r2SCAN gives Mg3ZnS4 [No. 31] a total magnetic moment of 0.00 μB per formula unit.
MS-PBEl gives CrMg6 [No. 225] (remark: not the ground state) a total spin moment of 3.68 μB per formula unit.
r2SCAN predicts that Y2Co3Ga5 [No. 72] has a M_tot per f.u. of 0.78 Bohr magnetons.
GAM gives Fe14AlSn [Cmmm] (remark: another spin order may be lower) a total magnetic moment of 35.71 μB per formula unit.
PBE predicts that BaFe9Sn4 [No. 140] (remark: another spin order may be lower) has a magnetic moment per formula unit of 20.13 μB.
r2SCAN gives Y2MgRu3 [P63/mmc] a net moment of 2.00 μB/formula unit.
r2SCAN predicts that YbMnCoGe2 [I-4m2] has a total magnetic moment of 2.30 μB/formula unit.
r²SCAN+rVV10 predicts that K2La3Te4 [No. 164] has a net magnetic moment of 0.00 μB per formula unit.
PBE gives LaCo4Si12 [No. 204] a total magnetic moment of 0.00 μB per formula unit.
r²SCAN+rVV10 gives Ba2Bi2O2Te3 [No. 12] a net moment per formula unit of 0.00 μB.
r2SCAN gives Na3Nb3O6(BO3)2 [No. 8] a total magnetic moment of 0.00 μB/formula unit.
r2SCAN gives NbCoAs2 [Pnma] a magnetic moment per formula unit of 0.00 μB.